DFT results

At the r2SCAN+rVV10 level, KRe$_4$O$_8$F$_{13}$ (C2) shows a formation energy of -2.27 eV per atom.